According to r2SCAN, Nb$_{3}$Al$_{2}$N (space group P4$_{1}$32, No. 213) has a mean Bader basin volume (Nb) of 15.7 Å³, a mean Bader basin volume (Al) of 14.8 Å³ and a mean Bader basin volume (N) of 10.2 Å³. At the r²SCAN+U+rVV10 level, RbCuRhCl6 (space group C2) shows a mean Bader basin volume (Rb) of 28.4 Å³, a mean Bader basin volume (Cu) of 10.5 Å³, a mean Bader basin volume (Rh) of 13.1 Å³ and a mean Bader basin volume (Cl) of 28.2 Å³. At the r²SCAN+rVV10 level, Rb$_{2}$Ce$_{2}$MgSe$_{6}$ (space group C2/m, No. 12) shows a mean Bader basin volume (Rb) of 29.4 Å³, a mean Bader basin volume (Ce) of 19.4 Å³, a mean Bader basin volume (Mg) of 6.5 Å³ and a mean Bader basin volume (Se) of 39.4 Å³. According to r2SCAN, PdSeF$_{6}$ (space group R$\bar{3}$, No. 148) has a mean Bader basin volume (Pd) of 15.0 Å³, a mean Bader basin volume (Se) of 9.4 Å³ and a mean Bader basin volume (F) of 14.5 Å³. According to r2SCAN, Ba$_{2}$MoN$_{3}$ (space group P$\bar{1}$, No. 2) has a mean Bader basin volume (Ba) of 25.4 Å³, a mean Bader basin volume (Mo) of 13.1 Å³ and a mean Bader basin volume (N) of 17.8 Å³. According to r2SCAN, MgAgGa$_{4}$ (space group P2/m, No. 10) has a mean Bader basin volume (Mg) of 6.6 Å³, a mean Bader basin volume (Ag) of 18.7 Å³ and a mean Bader basin volume (Ga) of 20.4 Å³. At the r²SCAN+rVV10 level, C$_{8}$H$_{5}$ClN$_{2}$O$_{2}$ (space group P2$_{1}$/c, No. 14) shows a mean Bader basin volume (C) of 8.9 Å³, a mean Bader basin volume (H) of 4.9 Å³, a mean Bader basin volume (O) of 16.8 Å³, a mean Bader basin volume (N) of 14.3 Å³ and a mean Bader basin volume (Cl) of 29.0 Å³. According to r2SCAN, RhAg$_{2}$Au$_{8}$ (space group C2/m, No. 12) has a mean Bader basin volume (Rh) of 15.9 Å³, a mean Bader basin volume (Ag) of 14.9 Å³ and a mean Bader basin volume (Au) of 17.8 Å³. At the r²SCAN+U level, Li$_{3}$WF$_{7}$ (space group R3m, No. 160) shows a mean Bader basin volume (Li) of 3.3 Å³, a mean Bader basin volume (W) of 11.3 Å³ and a mean Bader basin volume (F) of 15.0 Å³. At the r2SCAN level, MgTiNiCu (space group F$\bar{4}$3m, No. 216) shows a mean Bader basin volume (Mg) of 5.2 Å³, a mean Bader basin volume (Ti) of 10.9 Å³, a mean Bader basin volume (Ni) of 20.2 Å³ and a mean Bader basin volume (Cu) of 19.1 Å³. At the r2SCAN level, BaZn$_{2}$AlSi (space group I4mm, No. 107) shows a mean Bader basin volume (Ba) of 25.4 Å³, a mean Bader basin volume (Zn) of 19.7 Å³, a mean Bader basin volume (Al) of 16.0 Å³ and a mean Bader basin volume (Si) of 26.5 Å³. According to r²SCAN+rVV10, Pt2SbTe3 (space group P-3m1) has a mean Bader basin volume (Pt) of 21.6 Å³, a mean Bader basin volume (Sb) of 24.6 Å³ and a mean Bader basin volume (Te) of 26.3 Å³. At the r2SCAN level, Cu$_{2}$Al$_{3}$ (space group R$\bar{3}$m, No. 166) shows a mean Bader basin volume (Cu) of 17.9 Å³ and a mean Bader basin volume (Al) of 11.2 Å³. According to r2SCAN, Ba2As6O11 (space group P1) has a mean Bader basin volume (Ba) of 24.2 Å³, a mean Bader basin volume (As) of 17.9 Å³ and a mean Bader basin volume (O) of 15.0 Å³. At the r²SCAN+rVV10 level, CaLaAuSe3 (space group Cmcm) shows a mean Bader basin volume (Ca) of 14.7 Å³, a mean Bader basin volume (La) of 21.0 Å³, a mean Bader basin volume (Au) of 24.0 Å³ and a mean Bader basin volume (Se) of 31.4 Å³. According to r²SCAN+rVV10, Nb$_{3}$SI$_{4}$Cl$_{3}$ (space group P3m1, No. 156) has a mean Bader basin volume (Nb) of 14.1 Å³, a mean Bader basin volume (S) of 26.2 Å³, a mean Bader basin volume (I) of 38.1 Å³ and a mean Bader basin volume (Cl) of 28.0 Å³. At the r2SCAN level, LaHSe (space group P63/mmc) shows a mean Bader basin volume (La) of 20.5 Å³, a mean Bader basin volume (H) of 8.6 Å³ and a mean Bader basin volume (Se) of 30.4 Å³. According to r2SCAN, L12 Cu$_{3}$Ag has a mean Bader basin volume (Cu) of 12.1 Å³ and a mean Bader basin volume (Ag) of 15.6 Å³. According to r2SCAN, Ba$_{2}$Ga$_{2}$O$_{5}$ (space group Imma, No. 74) has a mean Bader basin volume (Ba) of 22.2 Å³, a mean Bader basin volume (Ga) of 8.7 Å³ and a mean Bader basin volume (O) of 13.6 Å³. According to r2SCAN, CuZrTiSe4 (space group Imma) has a mean Bader basin volume (Cu) of 15.1 Å³, a mean Bader basin volume (Zr) of 13.6 Å³, a mean Bader basin volume (Ti) of 10.6 Å³ and a mean Bader basin volume (Se) of 29.0 Å³. At the r2SCAN level, Rb$_{2}$SrCd$_{2}$O$_{4}$ (space group C2/m, No. 12) shows a mean Bader basin volume (Rb) of 27.0 Å³, a mean Bader basin volume (Sr) of 17.0 Å³, a mean Bader basin volume (Cd) of 20.9 Å³ and a mean Bader basin volume (O) of 16.6 Å³. According to r2SCAN, Ca$_{2}$AuSn (space group Fm$\bar{3}$m, No. 225) has a mean Bader basin volume (Ca) of 14.4 Å³, a mean Bader basin volume (Au) of 34.9 Å³ and a mean Bader basin volume (Sn) of 39.7 Å³. At the r2SCAN level, Sr4Pd2Ga3 (space group C2/m) shows a mean Bader basin volume (Sr) of 25.6 Å³, a mean Bader basin volume (Pd) of 27.8 Å³ and a mean Bader basin volume (Ga) of 29.9 Å³. According to r2SCAN, Y$_{4}$IrIn (space group F$\bar{4}$3m, No. 216) has a mean Bader basin volume (Y) of 20.9 Å³, a mean Bader basin volume (Ir) of 38.2 Å³ and a mean Bader basin volume (In) of 37.5 Å³. At the r²SCAN+rVV10 level, C$_{11}$H$_{11}$BrO$_{2}$ (space group P$\bar{1}$, No. 2) shows a mean Bader basin volume (C) of 9.7 Å³, a mean Bader basin volume (H) of 6.4 Å³, a mean Bader basin volume (O) of 16.0 Å³ and a mean Bader basin volume (Br) of 37.5 Å³. At the r2SCAN level, CaLaPt$_{8}$B$_{2}$ (space group P6/mmm, No. 191) shows a mean Bader basin volume (Ca) of 12.3 Å³, a mean Bader basin volume (La) of 20.7 Å³, a mean Bader basin volume (Pt) of 18.9 Å³ and a mean Bader basin volume (B) of 6.2 Å³. At the r2SCAN level, Sc$_{2}$IrAg (space group Fm$\bar{3}$m, No. 225) shows a mean Bader basin volume (Sc) of 10.6 Å³, a mean Bader basin volume (Ir) of 29.0 Å³ and a mean Bader basin volume (Ag) of 21.7 Å³. At the r2SCAN level, MgNi$_{3}$ (space group R$\bar{3}$m, No. 166) shows a mean Bader basin volume (Mg) of 5.7 Å³ and a mean Bader basin volume (Ni) of 14.9 Å³. At the r²SCAN+rVV10 level, CeTe$_{2}$Br$_{2}$ (space group C2/m, No. 12) shows a mean Bader basin volume (Ce) of 20.1 Å³, a mean Bader basin volume (Te) of 40.4 Å³ and a mean Bader basin volume (Br) of 36.5 Å³. At the r2SCAN level, Ca$_{5}$AsN$_{5}$ (space group Pbcm, No. 57) shows a mean Bader basin volume (Ca) of 13.1 Å³, a mean Bader basin volume (As) of 10.0 Å³ and a mean Bader basin volume (N) of 18.5 Å³. According to r2SCAN, La$_{2}$CoRh$_{4}$P$_{3}$ (space group P$\bar{4}$m2, No. 115) has a mean Bader basin volume (La) of 19.4 Å³, a mean Bader basin volume (Co) of 12.2 Å³, a mean Bader basin volume (Rh) of 17.4 Å³ and a mean Bader basin volume (P) of 16.2 Å³. According to r²SCAN+rVV10, C$_{6}$H$_{7}$BrO$_{4}$ (space group P$\bar{1}$, No. 2) has a mean Bader basin volume (C) of 7.0 Å³, a mean Bader basin volume (H) of 5.6 Å³, a mean Bader basin volume (O) of 16.9 Å³ and a mean Bader basin volume (Br) of 35.0 Å³.